Task: estimate the PBEsol result for Al4Ba (I4/mmm, No. 139).
Answer: unit-cell volume (Z = 2) 230.5 Å³ and volume per atom 23.05 Å³

Q: What does r2SCAN give for Be3Ni3As2 (R-3m, No. 166)?
A: The unit-cell volume (hexagonal axes) is 269.3 Å³ and the number of atoms in the cell is 24.

Q: What does PBEsol give for GaIn3P4 (P-43m, No. 215)?
A: The unit-cell volume is 191.8 Å³ and the number of formula units Z is 1.

Task: estimate the r2SCAN result for WSrBS5 (P21/c, No. 14).
Answer: unit-cell volume (64 atoms) 1564 Å³ and volume per atom 24.43 Å³

Task: estimate the r²SCAN+U result for WCdSr2O6 (P21/c, No. 14).
Answer: unit-cell volume 273.4 Å³ and number of formula units Z 2

Q: What does rev-vdW-DF2 give for Ti3STe5 (P3m1)?
A: The unit-cell volume (9 atoms) is 228.1 Å³ and the volume per atom is 25.35 Å³.

Task: estimate the PBEsol result for Ni4TiAs2 (P42/mnm, No. 136).
Answer: unit-cell volume 175.1 Å³ and number of formula units Z 2

Q: What does r2SCAN give for Pt6Ir2Co21 (C2/m, No. 12)?
A: The unit-cell volume (Z = 2) is 708.2 Å³.

Q: What does rVV10 give for MnS2O6F2 (P-3, No. 147)?
A: The unit-cell volume (Z = 1) is 154.6 Å³ and the volume per atom is 14.05 Å³.

Task: estimate the r2SCAN result for PaYCa2N4 (P2/m, No. 10).
Answer: unit-cell volume 121.6 Å³ and number of atoms in the cell 8

Task: estimate the PBEsol result for Al2YGe2 (P-3m1, No. 164).
Answer: unit-cell volume (5 atoms) 102.1 Å³

Task: estimate the SevenNet-l3i5 (machine-learned potential) result for WNa2F6 (Immm, No. 71).
Answer: unit-cell volume (Z = 2) 233.4 Å³

Task: estimate the rVV10 result for Sn2NbTaS4Se4 (P-1, No. 2).
Answer: unit-cell volume 293.0 Å³ and number of formula units Z 1

Task: estimate the HSE12s result for YLaP2 (P4/mmm, No. 123).
Answer: unit-cell volume 101.3 Å³ and number of atoms in the cell 4

Q: What does r2SCAN give for CaSrNH (R3m, No. 160)?
A: The unit-cell volume (hexagonal axes) is 214.9 Å³ and the number of formula units Z is 3.

Task: estimate the PBEsol result for SnO2 (P3221, No. 154).
Answer: unit-cell volume 150.0 Å³ and number of formula units Z 3

Task: estimate the PBEsol result for VTaHf (Imma, No. 74).
Answer: unit-cell volume (Z = 4) 210.6 Å³

Q: What does r2SCAN give for SrVF6 (R-3m)?
A: The unit-cell volume (hexagonal axes) is 303.6 Å³ and the number of formula units Z is 3.

Q: What does r2SCAN give for Ag3RhSc4 (P4/mmm, No. 123)?
A: The unit-cell volume (8 atoms) is 152.3 Å³.

Task: estimate the MACE-MPA-0 (machine-learned potential) result for Ca3MgC6 (Pm) (remark: doubtful: it relaxed to a cell whose proportions differ from the given one's by over 8%).
Answer: unit-cell volume 153.7 Å³ and number of atoms in the cell 10

Q: What does PET-OMat-S (machine-learned potential) give for NiHfSrAs2 (I-4m2, No. 119)?
A: The unit-cell volume (Z = 2) is 219.0 Å³.

Q: What does r2SCAN give for Cu2Sr (C2/m, No. 12)?
A: The unit-cell volume is 258.5 Å³ and the number of formula units Z is 4.

Task: estimate the MACE-MPA-0 (machine-learned potential) result for SnZnN2 (R3m, No. 160).
Answer: unit-cell volume (hexagonal axes) 169.2 Å³ and number of formula units Z 3

Task: estimate the AM05 result for CuNiRh (I4mm, No. 107).
Answer: unit-cell volume (6 atoms) 71.04 Å³